Calculated properties

Compound, Space group, Theory, Result
InRh6Hf5, Immm, r2SCAN meta-GGA, density of states at the Fermi level with spin-orbit coupling 0.60 per eV per atom
Sc5YSb6, C2/m, r²SCAN+rVV10, density of states at the Fermi level with spin-orbit coupling 0.14 per eV per atom
Ga10PtSr2, I4/mmm, r2SCAN meta-GGA, density of states at the Fermi level with spin-orbit coupling 0.27 per eV per atom
AlHf3, P6_3/mmc, r2SCAN meta-GGA, density of states at the Fermi level with spin-orbit coupling 0.49 per eV per atom; spin-orbit-corrected cohesive energy E_coh 5.66 eV per atom
Sc3FeAl3Sn2, P-62m, r2SCAN meta-GGA, density of states at the Fermi level with spin-orbit coupling 0.12 per eV per atom
dihafnium silicide (Hf2Si), Pnma, r2SCAN meta-GGA, density of states at the Fermi level with spin-orbit coupling 0.77 per eV per atom; spin-orbit-corrected cohesive energy E_coh 6.09 eV per atom
MgHf4Zn5, P4/mmm, r2SCAN meta-GGA, density of states at the Fermi level with spin-orbit coupling 0.33 per eV per atom; spin-orbit-corrected cohesive energy E_coh 3.50 eV per atom
Ga2Ir5Si, Pbam, r2SCAN meta-GGA, density of states at the Fermi level with spin-orbit coupling 0.31 per eV per atom
Sn6V6Tm, P6/mmm, r2SCAN meta-GGA, density of states at the Fermi level with spin-orbit coupling 0.30 per eV per atom
Ga2VHf2, P4/mbm, r2SCAN meta-GGA, density of states at the Fermi level with spin-orbit coupling 0.32 per eV per atom
Cr2Pd6Pt, Fmmm, r2SCAN meta-GGA, density of states at the Fermi level with spin-orbit coupling 1.08 per eV per atom
Pd2PtSn2, Cmc21, r2SCAN meta-GGA, density of states at the Fermi level with spin-orbit coupling 0.34 per eV per atom
Co4RhIr, Immm, r2SCAN meta-GGA, density of states at the Fermi level with spin-orbit coupling 0.55 per eV per atom; spin-orbit-corrected cohesive energy E_coh 5.00 eV per atom
Pu3AgLi4S8, R-3m, r2SCAN meta-GGA, density of states at the Fermi level with spin-orbit coupling 0.71 per eV per atom
Au5GeBi, P4/mmm, r2SCAN meta-GGA, density of states at the Fermi level with spin-orbit coupling 0.46 per eV per atom
In3Pt4Mg2, Cmce, r2SCAN meta-GGA, density of states at the Fermi level with spin-orbit coupling 0.32 per eV per atom
MnWVTi, F-43m, r2SCAN meta-GGA, density of states at the Fermi level with spin-orbit coupling 0.68 per eV per atom; spin-orbit-corrected cohesive energy E_coh 5.03 eV per atom
Sn2NiMg2, I4_1/amd, r2SCAN meta-GGA, density of states at the Fermi level with spin-orbit coupling 0.40 per eV per atom
Sc4Ir3, R-3m, r2SCAN meta-GGA, density of states at the Fermi level with spin-orbit coupling 0.54 per eV per atom; spin-orbit-corrected cohesive energy E_coh 6.01 eV per atom
SnPt2Se3, P-3m1, r2SCAN meta-GGA, density of states at the Fermi level with spin-orbit coupling 0.49 per eV per atom
PuOsB4, Pbam, r2SCAN meta-GGA, density of states at the Fermi level with spin-orbit coupling 0.37 per eV per atom
AuAg2Ca6N, P2_1/c, r2SCAN meta-GGA, density of states at the Fermi level with spin-orbit coupling 0.31 per eV per atom
Sn2Ga3Co5, Cmcm, r2SCAN meta-GGA, density of states at the Fermi level with spin-orbit coupling 0.58 per eV per atom
Cu4Ca3Sb4, P-3m1, r2SCAN meta-GGA, density of states at the Fermi level with spin-orbit coupling 0.31 per eV per atom
La6RuBi2, P-62m, r²SCAN+rVV10, density of states at the Fermi level with spin-orbit coupling 0.77 per eV per atom
TiNi2Au, Pmmn, r2SCAN meta-GGA, density of states at the Fermi level with spin-orbit coupling 0.57 per eV per atom
LaIn6Sn, Cmmm, r2SCAN meta-GGA, density of states at the Fermi level with spin-orbit coupling 0.52 per eV per atom
PtIr2RhLa6, R3, r2SCAN meta-GGA, density of states at the Fermi level with spin-orbit coupling 0.67 per eV per atom; spin-orbit-corrected cohesive energy E_coh 5.39 eV per atom
TaFe2Ni, P4/mmm, r2SCAN meta-GGA, density of states at the Fermi level with spin-orbit coupling 0.49 per eV per atom; spin-orbit-corrected cohesive energy E_coh 5.36 eV per atom
AlPtRhNi, I-4m2, r2SCAN meta-GGA, density of states at the Fermi level with spin-orbit coupling 0.60 per eV per atom; spin-orbit-corrected cohesive energy E_coh 5.26 eV per atom
Sn4Co, I4_1/acd, r2SCAN meta-GGA, density of states at the Fermi level with spin-orbit coupling 0.37 per eV per atom
BiPd2Te, Pbcm, r2SCAN meta-GGA, density of states at the Fermi level with spin-orbit coupling 0.42 per eV per atom